Simulation summary

At the r²SCAN level, VWO4 in Pbcn shows a calculated band gap of 0.00 eV. According to r2SCAN with HSE06 band edges, Sn on the Bi site (Sn(Bi)) in Sr2Bi2O5 in P2_1/m (2e (0.62, 0.25, 0.04)) has an emission width at 300 K (hole capture at charge -1) of 0.46 eV. At the r2SCAN+rVV10 level, a neutral Ag vacancy (V(Ag)) in Cs6Ag3Ta2SbTe12 in Fddd shows a change of the net moment by a vacancy of 0.74 μB. According to r²SCAN, the LaY2TaO7(011) surface in Cmcm (outermost layer O, subsurface 2 O) has a filled surface states above valence top of 0.27 eV and a tensile surface stress averaged over directions of 2.2 N/m. According to r²SCAN, NiPt3Cu2 in P4/mmm has an elastic constant (C11) of 340 GPa, an elastic constant (C12) of 146 GPa, an elastic constant (C13) of 189 GPa, an elastic constant (C33) of 249 GPa, an elastic constant (C44) of 102 GPa and an elastic constant (C66) of 65.2 GPa. Experimentally, unstrained InN (wurtzite, P63mc) has a band gap of 0.7 eV (298 K, approximate). At the r²SCAN level, wurtzite InN in P63mc (-1.5% uniaxial strain along [1-100]) (remark: doubtful: the gap is so narrow that the bands may be crossed or inverted) shows a calculated smallest direct gap of 0.024 eV. According to r²SCAN, Na3MgHP2O8 in P-1 has an energy above hull of 0.0 meV/atom, a cohesive energy of 4.88 eV/atom and a density of 2.92 g/cm³. At the r2SCAN+rVV10 level, a Ni3Sn4(001)/Si(100) stack shows a shortest distance across of 2.23 Å and an interface dipole of -0.45 eV. At the r²SCAN level, NbW2Mo in F-43m shows a shear modulus of 121 GPa, a Young's modulus of 315 GPa, a Poisson ratio of 0.31, a density of 14.2 g/cm³, a hydrostatic bulk modulus of 272 GPa and a universal anisotropy index of 0.23. According to r2SCAN+U+rVV10, K2TiCl4F in P4/mmm has a mean spins with what they induce (Ti) of 1 μB. According to r²SCAN, SrN2 in P42/mnm has a field gradient Vzz (Sr) of 10.9 ×10²¹ V/m², a field gradient's asymmetry (Sr) of 0.99, a quadrupole coupling size (Sr) of 80.1 MHz, a highest NQR line (Sr) of 12.2 MHz, a field gradient Vzz (N) of -0.31 ×10²¹ V/m² and a field gradient's asymmetry (N) of 0.66. According to r2SCAN-L, ordered Ga0.6Al0.4P0.2Sb0.8 in R3m (under uniaxial strain of -3.6% in the [11-20] direction) has a density of states within about 0.2 eV of the Fermi level of 0.019 states/eV per atom. According to vdW-DF3-opt2, LaNiGeN in P4/nmm has a density of states within about 0.2 eV of the Fermi level of 0.500 states/eV per atom. At the r²SCAN level, NiPd3Cu12 in P4/mmm shows an interband ε2 (0.5 eV) of 16, an interband ε2 (0.75 eV) of 20, an interband ε2 (1 eV) of 25, an interband ε2 (1.25 eV) of 25, an interband ε2 (1.5 eV) of 23 and an interband ε2 (2 eV) of 16. At the r2SCAN+rVV10 level, C9H13N5O6 in P-1 shows a mean Bader charge (C) of 0.54 e, a mean Bader charge (H) of 0.30 e, a mean Bader charge (O) of -0.89 e and a mean Bader charge (N) of -0.69 e. According to r2SCAN+rVV10 with HSE06 band edges, Hf(0001) on a PbZrO3(100) substrate (remark: this method failed a lab check: a barrier's change between two metals on one substrate) has an electron barrier of 1.56 eV and a hole barrier of 1.97 eV. At the r²SCAN level, Ca2TlN in Cmcm shows a volume of 22.2 Å³ per atom. According to r²SCAN, Y2ZnGa3 in Imm2 has a permittivity at 633 nm (ε1) of 0.63 and a permittivity at 633 nm (ε2) of 15. According to r²SCAN, Pt3Bi4 in C2/m has an elastic constant (C11) of 111 GPa, an elastic constant (C12) of 69.5 GPa, an elastic constant (C13) of 45.4 GPa, an elastic constant (C22) of 135 GPa, an elastic constant (C23) of 65.1 GPa and an elastic constant (C33) of 139 GPa. At the r²SCAN level, MnPd in P4/mmm (+3% equibiaxial strain in (001), other strain components zero) (remark: not the ground state) shows a net magnetic moment of 2.30 μB per atom. According to HSE, Sc2SbAsO6 in R3m (remark: doubtful: it includes the strain energy of another functional's geometry) has a formation energy of -2.45 eV per atom. According to r²SCAN, Fe3Ni2 in Immm has a states at the Fermi level per eV per atom of its element (Fe 3d) of 0.60 and a states at the Fermi level per eV per atom of its element (Ni 3d) of 0.41. At the r2SCAN and r2SCAN+rVV10 level, Ag2HgGeTeS3 in Cm shows a highest polar longitudinal frequency of 394 cm-1. When RuAsTe (P21/c) is measured, the density is 8.58 g/cm³ (arsenopyrite type, 298 K, X-ray density). According to r²SCAN, RuAsTe in P2_1/c has a density of 8.45 g/cm³, an energy above competing phases of 135 meV/atom and a cohesive energy of 4.15 eV/atom.